- La3Hg2 (space group I4/mmm): DFT-r2SCAN distance to the convex hull 18 meV/atom, E<sub>coh</sub> 3.02 eV/atom, density of states at the Fermi level 0.88 per eV per atom, band-structure Sommerfeld coefficient γ<sub>band</sub> 10.35 mJ/(mol K²), ρ 8.64 g/cm³, ΔE<sub>f</sub> with SOC -0.523 eV/atom
- monoclinic Y<sub>2</sub>Ru<sub>2</sub>CP<sub>2</sub> (space group C2/m): DFT-r2SCAN distance to the convex hull 97 meV/atom, E<sub>coh</sub> 6.03 eV/atom, density of states at the Fermi level 0.55 per eV per atom, band-structure Sommerfeld coefficient γ<sub>band</sub> 9.03 mJ/(mol K²), ρ 6.54 g/cm³
- AuCa₄N₂ (space group Cmcm): DFT-r2SCAN distance to the convex hull 83 meV/atom, E<sub>coh</sub> 3.89 eV/atom, density of states at the Fermi level 0.25 per eV per atom, band-structure Sommerfeld coefficient γ<sub>band</sub> 4.20 mJ/(mol K²), ρ 4.52 g/cm³, ΔE<sub>f</sub> with SOC -0.841 eV/atom
- La3Al (space group Pmmn): DFT-r2SCAN distance to the convex hull 26 meV/atom, E<sub>coh</sub> 4.08 eV/atom, density of states at the Fermi level 1.06 per eV per atom, band-structure Sommerfeld coefficient γ<sub>band</sub> 10.00 mJ/(mol K²), ρ 6.00 g/cm³ [lab value: La3Al (hexagonal, P63/mmc): density 5.971 g/cm³ (X-ray density)]
- tetragonal Ta-Cr-Mn compound Ta<sub>4</sub>CrMn (space group P4/mmm): DFT-r2SCAN distance to the convex hull 41 meV/atom, E<sub>coh</sub> 6.43 eV/atom, density of states at the Fermi level 0.63 per eV per atom, band-structure Sommerfeld coefficient γ<sub>band</sub> 8.94 mJ/(mol K²), ρ 14.69 g/cm³, ΔE<sub>f</sub> with SOC -0.019 eV/atom
- monoclinic Y<sub>6</sub>As<sub>2</sub>Te<sub>3</sub>S (space group C2/m): r²SCAN+rVV10 distance to the convex hull 25 meV/atom, E<sub>coh</sub> 5.39 eV/atom, density of states at the Fermi level 0.33 per eV per atom, band-structure Sommerfeld coefficient γ<sub>band</sub> 9.2 mJ/(mol K²), ρ 5.84 g/cm³, ΔE<sub>f</sub> with SOC -1.823 eV/atom
- cubic Th-Pt-Pb compound ThPtPb (space group F-43m): DFT-r2SCAN distance to the convex hull 0.0 meV/atom, E<sub>coh</sub> 5.85 eV/atom, density of states at the Fermi level 0.002 per eV per atom, band-structure Sommerfeld coefficient γ<sub>band</sub> 0.012 mJ/(mol K²), ρ 13.04 g/cm³, ΔE<sub>f</sub> with SOC -1.031 eV/atom
- Ni₂DySi₂ (space group I4/mmm): DFT-r2SCAN distance to the convex hull 0.0 meV/atom, density of states at the Fermi level 0.60 per eV per atom, band-structure Sommerfeld coefficient γ<sub>band</sub> 7.10 mJ/(mol K²), ρ 7.59 g/cm³
- tetragonal lanthanum manganese iron carbide LaMnFeC<sub>2</sub> (space group I-4m2): DFT-r2SCAN distance to the convex hull 101 meV/atom, E<sub>coh</sub> 5.55 eV/atom, density of states at the Fermi level 0.38 per eV per atom, band-structure Sommerfeld coefficient γ<sub>band</sub> 4.50 mJ/(mol K²), ρ 7.21 g/cm³
- monoclinic scandium manganese carbide Sc<sub>2</sub>Mn<sub>2</sub>C<sub>3</sub> (space group C2/m): DFT-r2SCAN distance to the convex hull 37 meV/atom, E<sub>coh</sub> 5.74 eV/atom, density of states at the Fermi level 0.34 per eV per atom, band-structure Sommerfeld coefficient γ<sub>band</sub> 5.60 mJ/(mol K²), ρ 4.76 g/cm³
- orthorhombic Sc-Cu-Ag compound Sc<sub>6</sub>CuAg<sub>5</sub> (space group Immm): DFT-r2SCAN distance to the convex hull 8 meV/atom, E<sub>coh</sub> 3.79 eV/atom, density of states at the Fermi level 0.68 per eV per atom, band-structure Sommerfeld coefficient γ<sub>band</sub> 19.3 mJ/(mol K²), ρ 6.21 g/cm³
- tetragonal calcium tin antimonide Ca<sub>4</sub>SnSb (space group P4/mmm): DFT-r2SCAN distance to the convex hull 43 meV/atom, E<sub>coh</sub> 3.23 eV/atom, density of states at the Fermi level 0.50 per eV per atom, band-structure Sommerfeld coefficient γ<sub>band</sub> 7.08 mJ/(mol K²), ρ 3.21 g/cm³, ΔE<sub>f</sub> with SOC -0.873 eV/atom
- triclinic In-Sn-Bi compound In<sub>3</sub>Sn<sub>3</sub>Bi (space group P-1): DFT-r2SCAN distance to the convex hull 100 meV/atom, E<sub>coh</sub> 2.68 eV/atom, density of states at the Fermi level 0.48 per eV per atom, band-structure Sommerfeld coefficient γ<sub>band</sub> 7.84 mJ/(mol K²), ρ 7.68 g/cm³, ΔE<sub>f</sub> with SOC 0.076 eV/atom
- Y3Au2In4 (space group C2/m): DFT-r2SCAN distance to the convex hull 54 meV/atom, E<sub>coh</sub> 3.92 eV/atom, density of states at the Fermi level 0.44 per eV per atom, band-structure Sommerfeld coefficient γ<sub>band</sub> 9.27 mJ/(mol K²), ρ 8.59 g/cm³, ΔE<sub>f</sub> with SOC -0.737 eV/atom
- tetragonal Y-Au-Zn compound Y<sub>3</sub>AuZn<sub>2</sub> (space group P4/mmm): DFT-r2SCAN distance to the convex hull 11 meV/atom, E<sub>coh</sub> 3.69 eV/atom, density of states at the Fermi level 0.71 per eV per atom, band-structure Sommerfeld coefficient γ<sub>band</sub> 10.02 mJ/(mol K²), ρ 7.23 g/cm³, ΔE<sub>f</sub> with SOC -0.580 eV/atom
- rhombohedral Sc-Pd-Pt compound Sc<sub>4</sub>Pd<sub>3</sub>Pt (space group R-3m): DFT-r2SCAN distance to the convex hull 0.0 meV/atom, E<sub>coh</sub> 5.28 eV/atom, density of states at the Fermi level 0.60 per eV per atom, band-structure Sommerfeld coefficient γ<sub>band</sub> 11.36 mJ/(mol K²), ρ 8.09 g/cm³, ΔE<sub>f</sub> with SOC -1.015 eV/atom
- BaPt2GaGe (space group P4/nmm): DFT-r2SCAN distance to the convex hull 61 meV/atom, E<sub>coh</sub> 4.86 eV/atom, density of states at the Fermi level 0.62 per eV per atom, band-structure Sommerfeld coefficient γ<sub>band</sub> 7.30 mJ/(mol K²), ρ 10.57 g/cm³, ΔE<sub>f</sub> with SOC -0.810 eV/atom
- tetragonal Sr-Sc-Pt-Al compound Sr<sub>2</sub>ScPt<sub>4</sub>Al<sub>3</sub> (space group P-4m2): DFT-r2SCAN distance to the convex hull 33 meV/atom, E<sub>coh</sub> 5.17 eV/atom, density of states at the Fermi level 0.49 per eV per atom, band-structure Sommerfeld coefficient γ<sub>band</sub> 11.6 mJ/(mol K²), ρ 8.75 g/cm³, ΔE<sub>f</sub> with SOC -1.040 eV/atom
- L12 trititanium aluminide (Ti3Al): DFT-r2SCAN distance to the convex hull 28 meV/atom, density of states at the Fermi level 0.95 per eV per atom, band-structure Sommerfeld coefficient γ<sub>band</sub> 8.96 mJ/(mol K²), ρ 4.27 g/cm³ [lab value: Ti3Al (P63/mmc): density 4.2 g/cm³]
- tetragonal cesium copper palladium chloride Cs<sub>2</sub>CuPdCl<sub>6</sub> (space group I4/mmm): r²SCAN+U+rVV10 distance to the convex hull 11 meV/atom, density of states at the Fermi level 0.12 per eV per atom, band-structure Sommerfeld coefficient γ<sub>band</sub> 2.8 mJ/(mol K²), ρ 4.35 g/cm³
- monoclinic Ag-Au-Zn compound Ag<sub>2</sub>AuZn<sub>8</sub> (space group C2/m): DFT-r2SCAN distance to the convex hull 102 meV/atom, E<sub>coh</sub> 1.89 eV/atom, density of states at the Fermi level 0.24 per eV per atom, band-structure Sommerfeld coefficient γ<sub>band</sub> 6.3 mJ/(mol K²), ρ 8.76 g/cm³, ΔE<sub>f</sub> with SOC 0.005 eV/atom
- orthorhombic RuOI<sub>2</sub> (space group Immm): r²SCAN+rVV10 distance to the convex hull 52 meV/atom, E<sub>coh</sub> 3.60 eV/atom, density of states at the Fermi level 0.11 per eV per atom, band-structure Sommerfeld coefficient γ<sub>band</sub> 1.08 mJ/(mol K²), ρ 6.30 g/cm³, ΔE<sub>f</sub> with SOC -0.481 eV/atom
- tetragonal Sc-Ta-Al compound Sc<sub>2</sub>TaAl<sub>9</sub> (space group P4/mmm): DFT-r2SCAN distance to the convex hull 57 meV/atom, E<sub>coh</sub> 4.41 eV/atom, density of states at the Fermi level 0.38 per eV per atom, band-structure Sommerfeld coefficient γ<sub>band</sub> 10.8 mJ/(mol K²), ρ 4.29 g/cm³, ΔE<sub>f</sub> with SOC -0.385 eV/atom
- orthorhombic Sr-In-Al compound Sr<sub>8</sub>InAl<sub>2</sub> (space group Immm): DFT-r2SCAN distance to the convex hull 88 meV/atom, E<sub>coh</sub> 2.31 eV/atom, density of states at the Fermi level 0.39 per eV per atom, band-structure Sommerfeld coefficient γ<sub>band</sub> 10.1 mJ/(mol K²), ρ 3.36 g/cm³
- hexagonal Gd-Rh-Au-In compound Gd<sub>3</sub>RhAu<sub>2</sub>In<sub>3</sub> (space group P-62m): DFT-r2SCAN distance to the convex hull 0.0 meV/atom, E<sub>coh</sub> 4.34 eV/atom, density of states at the Fermi level 0.56 per eV per atom, band-structure Sommerfeld coefficient γ<sub>band</sub> 11.88 mJ/(mol K²), ρ 10.68 g/cm³, ΔE<sub>f</sub> with SOC -0.856 eV/atom
- monoclinic In-Sn-Bi compound In<sub>8</sub>Sn<sub>3</sub>Bi<sub>2</sub> (space group C2/m): DFT-r2SCAN distance to the convex hull 99 meV/atom, E<sub>coh</sub> 2.51 eV/atom, density of states at the Fermi level 0.47 per eV per atom, band-structure Sommerfeld coefficient γ<sub>band</sub> 14.4 mJ/(mol K²), ρ 7.56 g/cm³, ΔE<sub>f</sub> with SOC 0.072 eV/atom
- rhombohedral Au-Zn-In compound Au<sub>4</sub>Zn<sub>2</sub>In (space group R-3m): DFT-r2SCAN distance to the convex hull 77 meV/atom, E<sub>coh</sub> 2.86 eV/atom, density of states at the Fermi level 0.26 per eV per atom, band-structure Sommerfeld coefficient γ<sub>band</sub> 4.27 mJ/(mol K²), ρ 13.44 g/cm³, ΔE<sub>f</sub> with SOC -0.146 eV/atom
- orthorhombic Ba-Au-Al compound Ba<sub>2</sub>Au<sub>3</sub>Al (space group Pmm2): DFT-r2SCAN distance to the convex hull 43 meV/atom, E<sub>coh</sub> 3.70 eV/atom, density of states at the Fermi level 0.58 per eV per atom, band-structure Sommerfeld coefficient γ<sub>band</sub> 8.22 mJ/(mol K²), ρ 8.68 g/cm³, ΔE<sub>f</sub> with SOC -0.716 eV/atom
- monoclinic manganese vanadium telluride MnVTe<sub>4</sub> (space group P2/m): r²SCAN+rVV10 distance to the convex hull 49 meV/atom, E<sub>coh</sub> 3.50 eV/atom, density of states at the Fermi level 0.34 per eV per atom, band-structure Sommerfeld coefficient γ<sub>band</sub> 4.80 mJ/(mol K²), ρ 6.38 g/cm³, ΔE<sub>f</sub> with SOC -0.432 eV/atom
- rhombohedral copper bismuth phosphide Cu<sub>4</sub>BiP<sub>10</sub> (space group R3m): DFT-r2SCAN distance to the convex hull 23 meV/atom, E<sub>coh</sub> 3.58 eV/atom, density of states at the Fermi level 0.20 per eV per atom, band-structure Sommerfeld coefficient γ<sub>band</sub> 7.2 mJ/(mol K²), ρ 4.66 g/cm³, ΔE<sub>f</sub> with SOC -0.126 eV/atom
- rhombohedral scandium indium selenide Sc<sub>2</sub>InSe (space group R3m): DFT-r2SCAN distance to the convex hull 111 meV/atom, E<sub>coh</sub> 4.33 eV/atom, density of states at the Fermi level 0.56 per eV per atom, band-structure Sommerfeld coefficient γ<sub>band</sub> 5.32 mJ/(mol K²), ρ 5.22 g/cm³
- Y2TiPt3Al4 (space group P-4m2): DFT-r2SCAN distance to the convex hull 108 meV/atom, E<sub>coh</sub> 5.43 eV/atom, density of states at the Fermi level 0.68 per eV per atom, band-structure Sommerfeld coefficient γ<sub>band</sub> 16.1 mJ/(mol K²), ρ 8.18 g/cm³, ΔE<sub>f</sub> with SOC -0.993 eV/atom